Calculated properties

* CuLaSb2 [P4/nmm]: PBE cell volume per atom 25 Å³/atom
* FeMnLiF6 [R3], transition: Curie: r2SCAN+U fit to orders mean-field Curie temperature from energy mapping 394 K, Curie-Weiss temperature from energy mapping -440 K, magnon bandwidth from energy mapping 42 meV